First-principles data

Crystal	Space group	Method	Remark	Magnetic moment per formula unit [μB]
trigonal CaBe2As2 (calcium beryllium arsenide)	P-3m1, #164	r2SCAN	-	0.00
hexagonal Ba5CuAs3 (barium copper arsenide)	P6_3/mcm, #193	r2SCAN+rVV10	-	0.00
orthorhombic intermetallic Ni5Cu7	Cmmm, #65	HSE12s	-	4.92
orthorhombic B2 C6 Ca1	Fmm2, #42	r2SCAN	-	0.00
trigonal S2 Se8 Sn3 V2	P3m1, #156	optB88-vdW	another spin order may be lower	2.2
monoclinic Mg3 Se2 Te1	Cc, #9	r2SCAN+rVV10	-	0.00
orthorhombic BaLu2MgO5 (barium lutetium magnesium oxide)	Pnma, #62	HSE06	-	0.00
rhombohedral Ag7RhF12 (silver rhodium fluoride)	R-3, #148	r2SCAN	-	2.0
La7LuCu16O32	C2	HSE06	the magnetic order is undecided	0.00
Rb2Pt3S4	Fmmm	PBE	-	0.00
ZrCu2Si2	I4/mmm	r2SCAN	-	0.00
tetragonal ScMnRuSi2 (scandium manganese ruthenium silicide)	I-4m2, #119	PBEsol	-	2.67
hexagonal Sc3Nb2Si3 (scandium niobium silicide)	P6_3/mcm, #193	r2SCAN	-	0.00
monoclinic C1 S3 Sc4	P2/c, #13	r2SCAN	-	0.00
SrCuSi2O6	I4/m	r2SCAN	-	0.00
rhombohedral intermetallic KPt2Sn2	R-3m, #166	rev-vdW-DF2	-	0.00